Simulation summary

Within PET-MAD-S 1.6+D3(BJ) (machine-learned potential), In2Al5Sb6As [R3m] is found to have a second-order elastic constant C44 of 22.15 GPa, a Voigt-Reuss-Hill Poisson ratio ν_VRH of 0.291, an empirically predicted hardness HV of 3.794 GPa, a longitudinal wave velocity of the polycrystalline aggregate of 4.258 km s⁻¹, a speed of sound (shear waves, polycrystal) of 2.313 km s⁻¹ and a θD from elastic constants of 248.5 K.
K3CuTe2 [R-3c] was studied in r2SCAN+rVV10, where its average QTAIM atomic volume of K equals 25.4 Å³, its average QTAIM atomic volume of Cu equals 31.4 Å³ and its average QTAIM atomic volume of Te equals 62.7 Å³.